Computed values

r²SCAN+rVV10 gives a film of orthorhombic strontium zirconate (010) on fcc platinum(100) (remark: an idealized interface; this method failed its lab check) an inverse interfacial capacitance density at fixed ionic positions of -2.4 m²/F and a ΔEOT in the optical (ion-clamped) limit of -0.8 angstrom.
SOGGA predicts that CoIrPd6Zn8 (I4/mmm) has a formation energy from the elements of -0.44 eV/atom.
r²SCAN+rVV10 predicts that a film of monoclinic HZO(001) [ferroelectric hafnia (100)] on trigonal SrZn2As2(0001) has a W_sep of 0.55 J/m2, a minimum distance across the interface d_min of 2.09 angstrom and an interface dipole of -0.66 eV.
r²SCAN+rVV10 with HSE06 band edges gives a substitutional Au impurity at the Mo site in 2H-moly disulfide (P63/mmc, no. 194) an E_ZPL (electron capture, initial charge 0) of 0.75 eV, a reorganization energy for electron capture by the q = 0 defect of 0.06 eV, a peak emission energy E_em for electron capture at charge 0 (if radiative) of 0.69 eV and an emission FWHM at 300 K for electron capture in charge state 0 of 0.13 eV.
r2SCAN predicts that ordered GeTe0.75S0.25 (R3m, no. 160) has a K_0 of 31 GPa.
r2SCAN gives RbAgAc2F8 (Pmmm) a principal EFG component V_zz at the Rb site of -2.16 ×10²¹ V/m², an EFG asymmetry parameter η at the Rb site of 0.23, a size of the Rb NMR quadrupolar coupling C_Q of 6.96 MHz, a Rb NQR frequency ν_NQR (highest line) of 3.51 MHz, a principal EFG component V_zz at the Ag site of -1.98 ×10²¹ V/m² and an EFG asymmetry parameter η at the Ag site of 0.35.
r²SCAN+rVV10 gives La6As3P2Se (C2/m) a bulk resistivity times mean free path along the axis where the product is largest of 47.2 ×10⁻¹⁶ Ω m².
r²SCAN+rVV10 shifted to the HSE06 gap gives GaH4Br (P1) a refractive index n (λ → ∞) of 1.89, a high-frequency dielectric constant ε_∞ of 3.57, an optical constant n at 589 nm of 1.98, a birefringence in the long-wavelength limit of 0.237, a Δn(589 nm) of 0.284 and an Abbe number (ν_d) of 14.
r2SCAN gives CaGa2Sb2O7 (R32, no. 155) an ab-plane hole mass of 3.2 m0 and a m_h* (∥ c) of 1.9 m0.
r²SCAN+rVV10 predicts that Pb4(CO3)Cl6·H2O (P21/m, no. 11) has a principal EFG component V_zz at the H site of 3.70 ×10²¹ V/m², an EFG asymmetry parameter η at the H site of 0.10, a size of the H NMR quadrupolar coupling C_Q of 0.256 MHz, a H NQR frequency ν_NQR (highest line) of 0.198 MHz, a principal EFG component V_zz at the C site of 2.87 ×10²¹ V/m² and an EFG asymmetry parameter η at the C site of 0.06.
r2SCAN predicts that CaEuRh2Sn4 (Amm2, no. 38) has an absolute local spin moment on Eu including SOC of 6.72 μ_B.
G0W0+BSE gives ZnHfO3 (Amm2, no. 38) a lowest direct exciton binding energy of 0.762 eV and an index of refraction n at a wavelength of 589 nm accounting for electron-hole attraction of 1.821.
r²SCAN+rVV10 predicts that C14H14Cl2Zr (C2/c) has a distance to the convex hull of 157 meV/atom, an atomization energy per atom of 5.02 eV/atom and a crystal density of 1.76 g/cm³.
r2SCAN gives SrZn2 (Imma, no. 74) a formation energy from the elements of -0.25 eV/atom.
r2SCAN gives Ba12Pd6Au (Im-3, no. 204) a μ_Ba of 0.04 μ_B.
r²SCAN+U gives Cu6TaO8 (F222, no. 22) a principal EFG component V_zz at the Ta site of -4.75 ×10²¹ V/m², an EFG asymmetry parameter η at the Ta site of 0.59, a size of the Ta NMR quadrupolar coupling C_Q of 364 MHz and a Ta NQR frequency ν_NQR (highest line) of 75.2 MHz.